First-principles data

Within DFT (PBEsol), MoPtSi in F-43m, #216 is found to have a unit cell volume (12 atoms) of 202.1 Å³ and a volume per atom of 16.84 Å³.

YCoF5 in C2/c, #15 was studied in r2SCAN meta-GGA, where its unit cell volume (28 atoms) equals 407.3 Å³ and its volume per atom equals 14.55 Å³.

beta′-AgCd was studied in PBE+D3, where its unit cell volume equals 37.89 Å³ and its number of formula units Z equals 1.

Within r2SCAN meta-GGA, Hf2TiRhIr2BiSb2 in I-4m2 is found to have a unit cell volume (Z = 2) of 371.2 Å³.